formula, symmetry, method, result
C23H16, P-1, r²SCAN+rVV10, electron effective mass along a direction 8° from [1−10] 1.6 m_e; electron effective mass along a direction 13° from [110] 5.9 m_e; electron effective mass me* at 12° from the (001) normal 14 m_e
C17H11Cl2N3Zn, P-1, r²SCAN+rVV10, electron effective mass along [01−1] 0.76 m_e; electron effective mass along a direction 17° from [110] 38 m_e
darapskite (Na3(NO3)(SO4)·H2O), -, r²SCAN+rVV10, effective electron mass in the a direction 3.5 m_e; electron effective mass along b 13 m_e
Ir2SnS5, P2/m, r²SCAN+rVV10, effective electron mass in the a direction 0.71 m_e; electron effective mass along b 1.4 m_e
Nb2RbPS10, Pc, r²SCAN, electron effective mass me* at 5° from the (001) normal 6.0 m_e; electron m* at 5° relative to the a axis 6.5 m_e; electron effective mass along b 15 m_e
NpU3Tl2O12, R-3m, r²SCAN, me* in the ab plane 14 m_e; electron effective mass along c 26 m_e
Cs2PuO4H2, P-1, r²SCAN, effective electron mass in the a direction 3.1 m_e
AlV3O9, C2/c, r²SCAN, effective mass mn* for electrons 7° away from the c axis 3.6 m_e; electron effective mass m* along a direction tilted 7° from the reciprocal axis a* 8.1 m_e; electron effective mass along b 8.2 m_e